Computed values

At the r2SCAN+rVV10 level, SrGeSe3 (space group P21/c) shows a density of states effective mass for electrons of 0.29 m_0, an effective DOS Nc (T = 300 K) of 4e+18 cm⁻³, an energy separation between the two lowest conduction bands of 0.45 eV, a hole eff. mass of 0.59 m_0, a hole density-of-states effective mass of 1.3 m_0 and an effective density of states at the valence band edge at 300 K of 3.6e+19 cm⁻³.